First-principles data

crystal  space group  system  functional  result
VNi12CuZn2  P4/mmm  (101) surface  RPBE  adsorption energy of N by RPBE -0.65 eV
Co₂Ir₅Ge(0 1 1)  #38  slab: large  RPBE  adsorption energy of N by RPBE -0.04 eV; adsorption energy of O by RPBE 0.70 eV; adsorption energy of N less that of O by RPBE -0.75 eV
Ca₃Zn₃Ga₂(0 1 0)  #63  -  RPBE  adsorption energy of N by RPBE -0.67 eV
Y₂Sc₂SnSiO(0 0 1)  #129  -  RPBE  adsorption energy of N by RPBE -0.12 eV